HSE06 + SOC run on RhSnSbO₆ (space group No. 102), electron transport finished: maximum power factor per unit relaxation time (PF/τ) at 300 K = 6.4 ×10¹⁰ W/(m K² s), maximum power factor per unit relaxation time (PF/τ) at 600 K = 20 ×10¹⁰ W/(m K² s), maximum power factor per unit relaxation time (PF/τ) at 900 K = 36 ×10¹⁰ W/(m K² s)
HSE06 + SOC run on Sr₄Nb₂O₉ (space group No. 176), p-type transport finished: maximum power factor per unit relaxation time (PF/τ) at 300 K = 13 ×10¹⁰ W/(m K² s), maximum power factor per unit relaxation time (PF/τ) at 600 K = 13 ×10¹⁰ W/(m K² s), maximum power factor per unit relaxation time (PF/τ) at 900 K = 13 ×10¹⁰ W/(m K² s)
r2SCAN + SOC run on chalcopyrite CuInSe2 (space group I-42d), electrons (remark: The undoped crystal's own electrons and holes change the coefficient by 10 μV/K or more up to 10¹⁸ per cm³ at 300 K, up to 10¹⁸ at 600 K and up to 10¹⁹ at 900 K, and the second set's often at heavier doping and lower temperature too. Those values hang on the gap, and on giving electrons and holes the same relaxation time. r2SCAN can close a real gap) finished: maximum power factor per unit relaxation time (PF/τ) at 300 K = 0.62 ×10¹⁰ W/(m K² s), maximum power factor per unit relaxation time (PF/τ) at 600 K = 2.1 ×10¹⁰ W/(m K² s), maximum power factor per unit relaxation time (PF/τ) at 900 K = 4.3 ×10¹⁰ W/(m K² s)
HSE06 + SOC run on Ba₆ZrS₈ (space group No. 225), p-type transport finished: maximum power factor per unit relaxation time (PF/τ) at 300 K = 25 ×10¹⁰ W/(m K² s), maximum power factor per unit relaxation time (PF/τ) at 600 K = 38 ×10¹⁰ W/(m K² s), maximum power factor per unit relaxation time (PF/τ) at 900 K = 43 ×10¹⁰ W/(m K² s)
HSE06 + SOC run on CuP₃O₈ (space group No. 12), electron transport finished: maximum PF/τ at 300 K with a Seebeck coefficient of at least 100 μV/K in magnitude = 3.6 ×10¹⁰ W/(m K² s), maximum PF/τ at 600 K with a Seebeck coefficient of at least 100 μV/K in magnitude = 13 ×10¹⁰ W/(m K² s)
r2SCAN + SOC run on ordered BaSe₀.₅S₀.₅ (space group No. 166), electron transport finished: maximum power factor per unit relaxation time (PF/τ) at 300 K = 11 ×10¹⁰ W/(m K² s), maximum power factor per unit relaxation time (PF/τ) at 600 K = 29 ×10¹⁰ W/(m K² s), maximum power factor per unit relaxation time (PF/τ) at 900 K = 54 ×10¹⁰ W/(m K² s)
r2SCAN + SOC run on luzonite-type In₀.₂₅Ga₀.₇₅As, electron transport (remark: The undoped crystal's own electrons and holes change the coefficient by 10 μV/K or more up to 10¹⁸ per cm³ at 900 K, and the second set's often at heavier doping and lower temperature too. Those values hang on the gap, and on giving electrons and holes the same relaxation time. r2SCAN usually makes a gap too narrow. HSE06 gives these bands a gap of 0.89 eV) finished: maximum power factor per unit relaxation time (PF/τ) at 300 K = 0.82 ×10¹⁰ W/(m K² s), maximum power factor per unit relaxation time (PF/τ) at 600 K = 5.5 ×10¹⁰ W/(m K² s), maximum power factor per unit relaxation time (PF/τ) at 900 K = 16 ×10¹⁰ W/(m K² s)
HSE06 + SOC run on Al4(P2S6)3 (space group C2), holes finished: maximum power factor per unit relaxation time (PF/τ) at 300 K = 14 ×10¹⁰ W/(m K² s), maximum power factor per unit relaxation time (PF/τ) at 600 K = 25 ×10¹⁰ W/(m K² s), maximum power factor per unit relaxation time (PF/τ) at 900 K = 28 ×10¹⁰ W/(m K² s)
HSE06 + SOC run on CuAlTeS (space group No. 24), electron transport finished: maximum power factor per unit relaxation time (PF/τ) at 300 K = 2.0 ×10¹⁰ W/(m K² s), maximum power factor per unit relaxation time (PF/τ) at 600 K = 5.6 ×10¹⁰ W/(m K² s), maximum power factor per unit relaxation time (PF/τ) at 900 K = 13 ×10¹⁰ W/(m K² s)
HSE06 + SOC run on Bi₆TeO₁₂ (space group No. 148), p-type transport finished: maximum power factor per unit relaxation time (PF/τ) at 300 K = 12 ×10¹⁰ W/(m K² s), maximum power factor per unit relaxation time (PF/τ) at 600 K = 22 ×10¹⁰ W/(m K² s), maximum power factor per unit relaxation time (PF/τ) at 900 K = 26 ×10¹⁰ W/(m K² s)
r2SCAN + SOC run on Ca₃BiAs (space group No. 59), p-type transport (remark: The undoped crystal's own electrons and holes change the coefficient by 10 μV/K or more up to 10¹⁹ per cm³ at 900 K, and the second set's often at heavier doping and lower temperature too. Those values, of which some even have their sign reversed, hang on the gap, and on giving electrons and holes the same relaxation time. r2SCAN usually makes a gap too narrow. HSE06 gives these bands a gap of 0.90 eV) finished: maximum power factor per unit relaxation time (PF/τ) at 300 K = 5.3 ×10¹⁰ W/(m K² s), maximum power factor per unit relaxation time (PF/τ) at 600 K = 9.6 ×10¹⁰ W/(m K² s), maximum power factor per unit relaxation time (PF/τ) at 900 K = 15 ×10¹⁰ W/(m K² s)
r2SCAN + SOC run on Cu2HgSiTe3S (space group Cm), holes (remark: The undoped crystal's own electrons and holes change the coefficient by 10 μV/K or more up to 10¹⁸ per cm³ at 300 K, up to 10¹⁹ at 600 K and up to 10²⁰ at 900 K, and the second set's often at heavier doping and lower temperature too. Those values, of which some even have their sign reversed, hang on the gap, and on giving electrons and holes the same relaxation time. r2SCAN usually makes a gap too narrow. HSE06 gives these bands a gap of 0.70 eV) finished: maximum power factor per unit relaxation time (PF/τ) at 300 K = 7.8 ×10¹⁰ W/(m K² s), maximum power factor per unit relaxation time (PF/τ) at 600 K = 28 ×10¹⁰ W/(m K² s), maximum power factor per unit relaxation time (PF/τ) at 900 K = 49 ×10¹⁰ W/(m K² s)
HSE06 + SOC run on CaAg₂S₂ (space group No. 164), electron transport finished: maximum power factor per unit relaxation time (PF/τ) at 300 K = 1.9 ×10¹⁰ W/(m K² s), maximum power factor per unit relaxation time (PF/τ) at 600 K = 5.2 ×10¹⁰ W/(m K² s), maximum power factor per unit relaxation time (PF/τ) at 900 K = 9.3 ×10¹⁰ W/(m K² s)
r2SCAN + SOC run on As (space group Cmce), holes (remark: The undoped crystal's own electrons and holes change the coefficient by 10 μV/K or more up to 10¹⁹ per cm³ at 300 K, up to 10¹⁹ at 600 K and up to 10²⁰ at 900 K, and the second set's often at heavier doping and lower temperature too. Those values, of which some even have their sign reversed, hang on the gap, and on giving electrons and holes the same relaxation time. r2SCAN usually makes a gap too narrow. HSE06 gives these bands a gap of 0.28 eV) finished: maximum PF/τ at 300 K with a Seebeck coefficient of at least 100 μV/K in magnitude = 2.5 ×10¹⁰ W/(m K² s), maximum PF/τ at 600 K with a Seebeck coefficient of at least 100 μV/K in magnitude = 29 ×10¹⁰ W/(m K² s)
r2SCAN + SOC run on BiInO₃ (space group No. 62), p-type transport finished: maximum power factor per unit relaxation time (PF/τ) at 300 K = 12 ×10¹⁰ W/(m K² s), maximum power factor per unit relaxation time (PF/τ) at 600 K = 24 ×10¹⁰ W/(m K² s), maximum power factor per unit relaxation time (PF/τ) at 900 K = 29 ×10¹⁰ W/(m K² s)
HSE06 + SOC run on antiperovskite Ca₃BiN (space group No. 221), electron transport finished: maximum PF/τ at 600 K with a Seebeck coefficient of at least 100 μV/K in magnitude = 14 ×10¹⁰ W/(m K² s)
r2SCAN + SOC run on ZnIn₃AsSe₄ (space group No. 1), electron transport finished: maximum power factor per unit relaxation time (PF/τ) at 300 K = 1.4 ×10¹⁰ W/(m K² s), maximum power factor per unit relaxation time (PF/τ) at 600 K = 3.7 ×10¹⁰ W/(m K² s), maximum power factor per unit relaxation time (PF/τ) at 900 K = 6.6 ×10¹⁰ W/(m K² s)
HSE06 + SOC run on half-Heusler TaFeSb, electron transport finished: maximum power factor per unit relaxation time (PF/τ) at 300 K = 7.5 ×10¹⁰ W/(m K² s), maximum power factor per unit relaxation time (PF/τ) at 600 K = 21 ×10¹⁰ W/(m K² s), maximum power factor per unit relaxation time (PF/τ) at 900 K = 53 ×10¹⁰ W/(m K² s)
HSE06 + SOC run on MgGa₂SnO₆ (space group No. 146), p-type transport finished: maximum power factor per unit relaxation time (PF/τ) at 300 K = 23 ×10¹⁰ W/(m K² s), maximum power factor per unit relaxation time (PF/τ) at 600 K = 40 ×10¹⁰ W/(m K² s), maximum power factor per unit relaxation time (PF/τ) at 900 K = 44 ×10¹⁰ W/(m K² s)
HSE06 + SOC run on layered LiRhO₂ (space group No. 166), p-type transport finished: maximum power factor per unit relaxation time (PF/τ) at 300 K = 31 ×10¹⁰ W/(m K² s), maximum power factor per unit relaxation time (PF/τ) at 600 K = 46 ×10¹⁰ W/(m K² s), maximum power factor per unit relaxation time (PF/τ) at 900 K = 48 ×10¹⁰ W/(m K² s)
r2SCAN + SOC run on Bi₂TeO₆ (space group No. 64), electron transport finished: maximum power factor per unit relaxation time (PF/τ) at 300 K = 2.7 ×10¹⁰ W/(m K² s), maximum power factor per unit relaxation time (PF/τ) at 600 K = 7.3 ×10¹⁰ W/(m K² s), maximum power factor per unit relaxation time (PF/τ) at 900 K = 14 ×10¹⁰ W/(m K² s)
HSE06 + SOC run on CaHfO3 (space group R-3), electrons finished: maximum PF/τ at 300 K with a Seebeck coefficient of at least 100 μV/K in magnitude = 2.8 ×10¹⁰ W/(m K² s)
r2SCAN + SOC run on LaZnSn (space group No. 194), p-type transport (remark: The undoped crystal's own electrons and holes change the coefficient by 10 μV/K or more up to 10²⁰ per cm³ at 300 K, up to 10²¹ at 600 K and up to 10²¹ at 900 K, and the second set's often at heavier doping and lower temperature too. Those values, of which some even have their sign reversed, hang on the overlap, and on giving electrons and holes the same relaxation time. r2SCAN can close a real gap. HSE06 gives these bands no gap) finished: maximum power factor per unit relaxation time (PF/τ) at 300 K = 0.48 ×10¹⁰ W/(m K² s), maximum power factor per unit relaxation time (PF/τ) at 600 K = 0.75 ×10¹⁰ W/(m K² s)
HSE06 + SOC run on pyrochlore Lu₂Ti₂O₇, p-type transport finished: maximum power factor per unit relaxation time (PF/τ) at 300 K = 34 ×10¹⁰ W/(m K² s), maximum power factor per unit relaxation time (PF/τ) at 600 K = 61 ×10¹⁰ W/(m K² s), maximum power factor per unit relaxation time (PF/τ) at 900 K = 64 ×10¹⁰ W/(m K² s)